First-principles data

Compound & Space group & Theory & Remark & Result \\
\hline
Sc$_{4}$Zr$_{9}$Zn$_{11}$ & Cmmm & r2SCAN & - & ΔE$_{hull}$ 82 meV atom⁻¹; cohesive energy (E$_{coh}$) 3.72 eV per atom; DOS at the Fermi level 0.57 per eV per atom; band value of the electronic specific heat coefficient 32.2 mJ/(mol K²); mass density 6.31 g/cm³ \\
ZrPt$_{5}$Cu$_{2}$ & I4/mmm & r2SCAN & - & ΔE$_{hull}$ 20 meV atom⁻¹; cohesive energy (E$_{coh}$) 5.87 eV per atom; DOS at the Fermi level 0.40 per eV per atom; band value of the electronic specific heat coefficient 7.52 mJ/(mol K²); mass density 16.66 g/cm³; spin-orbit-corrected formation energy per atom -0.607 eV per atom \\
GeSbS & C2/m & r²SCAN+rVV10 & - & ΔE$_{hull}$ 68 meV atom⁻¹; cohesive energy (E$_{coh}$) 3.44 eV per atom; DOS at the Fermi level 0.17 per eV per atom; band value of the electronic specific heat coefficient 1.20 mJ/(mol K²); mass density 4.83 g/cm³; spin-orbit-corrected formation energy per atom -0.132 eV per atom \\
SrFe2Al10 & Cmcm & r2SCAN & - & ΔE$_{hull}$ 33 meV atom⁻¹; cohesive energy (E$_{coh}$) 3.82 eV per atom; DOS at the Fermi level 0.31 per eV per atom; band value of the electronic specific heat coefficient 9.5 mJ/(mol K²); mass density 3.71 g/cm³ \\
MnAl$_{5}$ & Amm2 & PBEsol+DMFT & - & γ$_{el}$ 5.634 mJ/(mol K²) \\
Zr$_{5}$Co$_{2}$Rh & I4/mcm & r2SCAN & - & ΔE$_{hull}$ 73 meV atom⁻¹; cohesive energy (E$_{coh}$) 5.73 eV per atom; DOS at the Fermi level 1.00 per eV per atom; band value of the electronic specific heat coefficient 18.80 mJ/(mol K²); mass density 7.65 g/cm³ \\
Zr$_{6}$Pt$_{7}$Al$_{16}$ & Fm$\bar{3}$m & r2SCAN & - & ΔE$_{hull}$ 0.0 meV atom⁻¹; cohesive energy (E$_{coh}$) 5.53 eV per atom; DOS at the Fermi level 0.33 per eV per atom; band value of the electronic specific heat coefficient 22.6 mJ/(mol K²); mass density 8.26 g/cm³; spin-orbit-corrected formation energy per atom -0.998 eV per atom \\
TaMoIr$_{2}$ & Cmmm & PBEsol+DMFT & - & γ$_{el}$ 7.160 mJ/(mol K²) \\
Ba6As2NTe & P21/c & r²SCAN+rVV10 & - & ΔE$_{hull}$ 113 meV atom⁻¹; cohesive energy (E$_{coh}$) 3.87 eV per atom; DOS at the Fermi level 0.23 per eV per atom; band value of the electronic specific heat coefficient 5.4 mJ/(mol K²); mass density 5.03 g/cm³; spin-orbit-corrected formation energy per atom -1.195 eV per atom \\
W$_{2}$NiPt$_{8}$ & C2/m & r2SCAN & - & ΔE$_{hull}$ 63 meV atom⁻¹; cohesive energy (E$_{coh}$) 6.20 eV per atom; DOS at the Fermi level 0.84 per eV per atom; band value of the electronic specific heat coefficient 21.9 mJ/(mol K²); mass density 20.04 g/cm³; spin-orbit-corrected formation energy per atom -0.179 eV per atom \\
Sc4Ni2CuAg & R-3m & r2SCAN & - & ΔE$_{hull}$ 32 meV atom⁻¹; cohesive energy (E$_{coh}$) 4.36 eV per atom; DOS at the Fermi level 0.72 per eV per atom; band value of the electronic specific heat coefficient 13.60 mJ/(mol K²); mass density 5.73 g/cm³ \\
Zr$_{2}$VN$_{2}$ & C2/m & r2SCAN & - & ΔE$_{hull}$ 38 meV atom⁻¹; cohesive energy (E$_{coh}$) 6.65 eV per atom; DOS at the Fermi level 0.38 per eV per atom; band value of the electronic specific heat coefficient 4.50 mJ/(mol K²); mass density 6.72 g/cm³ \\
TiCo$_{5}$ & Cm & PBEsol+DMFT & - & γ$_{el}$ 53.646 mJ/(mol K²) \\
NiPS & P2$_{1}$/c & PBEsol+DMFT & - & γ$_{el}$ 5.205 mJ/(mol K²) \\
Tl$_{3}$Cu$_{2}$NiF$_{9}$ & P$\bar{3}$m1 & r²SCAN+U & - & ΔE$_{hull}$ 33 meV atom⁻¹; DOS at the Fermi level 0.11 per eV per atom; band value of the electronic specific heat coefficient 3.9 mJ/(mol K²); mass density 7.85 g/cm³; spin-orbit-corrected formation energy per atom -1.935 eV per atom \\
MgGa$_{2}$SnN$_{4}$ & I$\bar{4}$2m & PBEsol & - & frequency of the lowest Γ-point optical mode (negative values denote imaginary frequencies) 169.5 cm-1; coefficient of linear expansion at 300 K averaged over the three principal axes 4.076 10⁻⁶/K; Grüneisen constant γ at 300 K 0.797; Cp (300 K) 145.76 J/(mol K); entropy at 298.15 K 137.92 J/(mol K) \\
amorphous Si50Ca27B14Y9 oxynitride with 39% N & - & r²SCAN+rVV10 & a learned potential made the glass & vibrational entropy S$_{vib}$ at 300 K 1.82 k_B per atom; ZPVE 95.4 meV atom⁻¹ \\
Fe3Ir3Ga2 & Pmmm & r2SCAN & - & ΔE$_{hull}$ 55 meV atom⁻¹; cohesive energy (E$_{coh}$) 5.41 eV per atom; DOS at the Fermi level 0.40 per eV per atom; band value of the electronic specific heat coefficient 7.44 mJ/(mol K²); mass density 13.76 g/cm³; spin-orbit-corrected formation energy per atom -0.268 eV per atom \\
ilmenite-type NiMnO$_{3}$ & - & r²SCAN+U & - & 50 K vibrational entropy 2.0 J/(mol K); 100 K vibrational entropy 11.5 J/(mol K); 200 K vibrational entropy 42.0 J/(mol K); 298 K vibrational entropy 73.0 J/(mol K); 600 K vibrational entropy 145.0 J/(mol K); 1000 K vibrational entropy 205.5 J/(mol K) \\
HfRuVN3 & Imm2 & PBEsol+DMFT & - & γ$_{el}$ 7.092 mJ/(mol K²) \\
RbCoMnSe$_{3}$ & P2$_{1}$/m & r2SCAN & - & ΔE$_{hull}$ 57 meV atom⁻¹; cohesive energy (E$_{coh}$) 3.53 eV per atom; DOS at the Fermi level 0.18 per eV per atom; band value of the electronic specific heat coefficient 2.52 mJ/(mol K²); mass density 4.50 g/cm³ \\
La$_{8}$Ir$_{3}$Au$_{3}$N & R$\bar{3}$m & r2SCAN & - & ΔE$_{hull}$ 81 meV atom⁻¹; cohesive energy (E$_{coh}$) 5.39 eV per atom; DOS at the Fermi level 0.53 per eV per atom; band value of the electronic specific heat coefficient 18.8 mJ/(mol K²); mass density 8.80 g/cm³; spin-orbit-corrected formation energy per atom -0.850 eV per atom \\
MnIr$_{6}$Al$_{5}$ & Cmmm & r2SCAN & - & ΔE$_{hull}$ 0.0 meV atom⁻¹; cohesive energy (E$_{coh}$) 6.29 eV per atom; DOS at the Fermi level 0.14 per eV per atom; band value of the electronic specific heat coefficient 3.8 mJ/(mol K²); mass density 13.75 g/cm³; spin-orbit-corrected formation energy per atom -0.934 eV per atom \\
WCrCo2 & P4/mmm & r2SCAN & - & ΔE$_{hull}$ 225 meV atom⁻¹; cohesive energy (E$_{coh}$) 5.00 eV per atom; DOS at the Fermi level 0.52 per eV per atom; band value of the electronic specific heat coefficient 4.88 mJ/(mol K²); mass density 12.41 g/cm³; spin-orbit-corrected formation energy per atom 0.231 eV per atom \\